First-principles data

Compound & Space group & Case & observed & Method & Remark & Result \\
\hline
LiSrTa2O6(OH) & Ama2 & - & - & r²SCAN & - & energy above hull (E$_{hull}$) 19 meV/atom; cohesive energy 6.33 eV/atom; density 6.56 g/cm3; ΔH$_f$ (incl. SOC) -2.870 eV/atom \\
Pd$_6$AuZn & P4/mmm & - & - & r²SCAN & - & real relative permittivity (n² − k²) at 633 nm -10; imaginary relative permittivity (2nk) at 633 nm 18 \\
Tl$_{10}$Hg$_3$Cl$_{16}$ & I4/m & neutral Tl vacancy ($\mathrm{V_{Tl}}$), Wyckoff 16i, x = 0.13, y = 0.34, z = 0.41, thallium-rich growth & - & r2SCAN+rVV10 & - & defect formation energy 2.76 eV \\
CuBi$_2$S$_3$F & P2$_1$/m & -1% [010] uniaxial strain & - & GGA-PBEsol & - & volume per atom 19.5 A^3/atom \\
silicon-carbon glass (49 at.% Si and 51 at.% C, mass density 2.547 g cm⁻³) & - & - & - & r2SCAN+rVV10 & a learned potential made the glass & modulus of elasticity in tension 232.799 GPa; mean bond distance 1.928 Å; formation energy 0.268 eV/atom; calculated pressure -12.138 GPa \\
MgMnO$_3$ & Pnma & - & MgMnO3 (ilmenite, R-3): Curie-Weiss temperature = -36 K (dc susceptibility) & r2SCAN+U & - & AFM–PM transition temperature T$_N$ 57 K; T$_{MF}$ 75 K; T$_{CW}$ 20 K; magnon bandwidth 19 meV; maximum magnon velocity v$_{max}$ 4.3 km/s; minimum spin-wave velocity 2.4 km/s \\
LiFeF$_6$ & P312 & - & - & GAM & - & volume per atom 11.9 A^3/atom \\
Mg$_2$Cd$_5$Te$_7$ & R3m & +1.5% biaxial strain parallel to (0001) & - & r²SCAN & - & orientationally averaged effective hole mass (harmonic average) 0.302 m0; E$_{strain}$ 3.177 meV/atom; half-trace of the in-plane stress tensor (compression negative) 1.044 GPa \\
K$_3$Ba$_2$PaS$_6$ & C2/m & - & - & r2SCAN+rVV10 & - & energy above hull (E$_{hull}$) 0.0 meV/atom; cohesive energy 4.71 eV/atom; density 3.75 g/cm3; ΔH$_f$ (incl. SOC) -2.005 eV/atom \\
Cu$_2$(SeO$_3$)$_2$·H$_2$O & P2$_1$/c & - & - & r²SCAN & - & stiffness coefficient c$_{11}$ 90.4 GPa; stiffness coefficient c$_{12}$ 44.1 GPa; stiffness coefficient c$_{13}$ 40.5 GPa; stiffness coefficient c$_{22}$ 74.3 GPa; stiffness coefficient c$_{23}$ 30.5 GPa; stiffness coefficient c$_{33}$ 61.2 GPa \\
KCu$_2$IBrCl & P2$_1$/m & - & - & r2SCAN+rVV10 & - & effective mass of holes at 2° to the c-axis 2.7 m0; effective mass of holes in the b direction 5.2 m0; effective mass of holes at 2° to the bc-plane normal 33 m0 \\
NiAs-type MnSe & - & - & - & r2SCAN + SOC & - & magnetocrystalline anisotropy coefficient -0.91 MJ/m³; magnetocrystalline anisotropy (MCA) -0.22 meV per magnetic atom \\
YBiCu2O2S2 & P4mm & - & - & r²SCAN & - & average Y vibrational frequency ω$_{av}$ 170 cm⁻¹; average Bi vibrational frequency ω$_{av}$ 102 cm⁻¹; average Cu vibrational frequency ω$_{av}$ 92 cm⁻¹; average O vibrational frequency ω$_{av}$ 411 cm⁻¹; average S vibrational frequency ω$_{av}$ 219 cm⁻¹ \\
monoclinic WO$_3$ & P2$_1$/c & hole transport & - & HSE06 + SOC & - & Seebeck coefficient α for a doping density of 1e+18/cm³ at room temperature 728 uV/K; Seebeck coefficient α for a doping density of 1e+19/cm³ at room temperature 530 uV/K; Seebeck coefficient α for a doping density of 1e+20/cm³ at room temperature 332 uV/K; Seebeck coefficient α for a doping density of 1e+21/cm³ at room temperature 144 uV/K \\
Pb$_2$Cl$_5$F & I4mm & - & - & HSE06 & - & orientationally averaged effective hole mass (harmonic average) 0.930 m0 \\
Y$_2$TiPt$_2$In$_3$ & Amm2 & - & - & r²SCAN & - & formation energy per atom -0.83 eV/atom \\
CdInPS & R3m & -1.2% [0001] uniaxial strain & - & PET-OMAD-S (machine-learned potential) & - & volume per atom 25.0 A^3/atom \\
Y$_4$ScRh$_5$ & P4/mmm & (100) surface, terminated by 4 Rh (out of 5 Rh), with Y$_4$Sc beneath & - & r²SCAN & - & work function φ 3.86 eV \\
Sr$_2$Pd$_3$O$_8$ & R$\bar{3}$m & - & - & r²SCAN & - & 1D u$_{rms}$(Sr) at 0 K 0.038 Å; 1D u$_{rms}$(Pd) at 0 K 0.030 Å; 1D u$_{rms}$(O) at 0 K 0.053 Å \\
MoRu$_2$Si & P4/mmm & (110) surface, 8.1 Å thick film & - & r²SCAN & - & surface energy per unit area 2.56 J/m² \\
alpha-Al$_2$O$_3$ & - & Al vacancy next to substitutional C on the Al site ($\mathrm{V_{Al}}$–$\mathrm{C_{Al}}$) & - & HSE06 & C_Al–v_Al(-4) may not be converged; C_Al–v_Al(-5) may not be converged & ε(4-/5-) − E$_v$ 6.95 eV; E$_c$ − ε(4-/5-) 1.16 eV \\
PbHfGeO$_5$ & P$\bar{1}$ & - & - & r²SCAN & - & theoretical VBM–CBM gap 3.80 eV \\
BaPtGaAl$_2$ & I4mm & - & - & r²SCAN & - & density of electronic states at ε$_F$ 0.40 per eV per atom \\
LiNbO3-type MnTiO$_3$ & - & - & - & r2SCAN+U and HSE06 & signs depend on the cell's orientation & piezoelectric coefficient d$_{15}$ 38.9 pC/N; piezoelectric coefficient d$_{22}$ 10.4 pC/N; piezoelectric coefficient d$_{31}$ -0.9 pC/N; piezoelectric coefficient d$_{33}$ 13.8 pC/N \\
Ag$_3$IrO$_4$ & P4$_1$22 & 193Ir Mössbauer parameters & - & r²SCAN & - & isomer shift at Ir nuclei with respect to a metallic Ir absorber -0.27 mm/s \\
Na$_3$Pd & I4/mmm & - & - & GGA-PBEsol & - & minimum optical phonon frequency ω$_{min}$ at the Γ point (imaginary modes negative) 81.06 cm⁻¹ \\
Mg$_2$Ni$_2$Zn & P4/mbm & - & - & r²SCAN & - & resistivity–mean free path product along the worst axis 11.1 ×10⁻¹⁶ Ω m² \\
LaScS$_2$ & R$\bar{3}$m & - & - & r²SCAN & - & imaginary part of the interband dielectric function at 0.5 eV 63; imaginary part of the interband dielectric function at 0.75 eV 15; imaginary part of the interband dielectric function at 1 eV 5.1; imaginary part of the interband dielectric function at 1.25 eV 2.9; imaginary part of the interband dielectric function at 1.5 eV 2.1; imaginary part of the interband dielectric function at 2 eV 1.9 \\
Hg2SnGeP4 & I-4 & - & - & HSE06 & - & theoretical VBM–CBM gap 0.64 eV \\
Nb$_4$RhPt$_3$ & C2/m & - & - & r²SCAN & - & plasma frequency ω$_p$ 6.36 eV; root-mean-square Fermi velocity 6.51 ×10⁵ m/s; ρλ 8.33 ×10⁻¹⁶ Ω m²; lowest free-carrier plasma energy 5.73 eV; maximum plasma frequency 6.75 eV; product of bulk resistivity and mean free path (ρ$_{0λ}$) along the optimal axis 7.34 ×10⁻¹⁶ Ω m² \\
SrNiRuB$_2$ & I$\bar{4}$m2 & - & - & r²SCAN & - & unscreened free-electron (Drude) plasma energy 1.73 eV; lowest principal unscreened plasma frequency 1.17 eV; ħω of the lowest plasmon 12.96 eV; solar absorptance at zero transmittance 53 %; visible light transmission (VLT) through a 10 nm film 36 %; hyperbolic spectral bandwidth Δ(ħω) 0.00 eV \\
MgPt7Sb2 & I4/mmm & - & - & r²SCAN & - & per-atom electron population of the occupied Pt(5d) states 9.1; centre of gravity of the occupied Pt 5d states with respect to the Fermi energy -3.27 eV; per-atom electron population of the occupied Sb(5s) states 1.6; centre of gravity of the occupied Sb 5s states with respect to the Fermi energy -10.44 eV; per-atom electron population of the occupied Sb(5p) states 3.2; centre of gravity of the occupied Sb 5p states with respect to the Fermi energy -4.79 eV \\